First-principles data

LDA+U, by the generalised Bloch theorem gives Sr3MnAsF5 [P6_3mc] a gain of a spin spiral over the lowest collinear order, by the generalised Bloch theorem of 6.9 meV per magnetic atom and a period of the spin spiral, by the generalised Bloch theorem of 6 Å.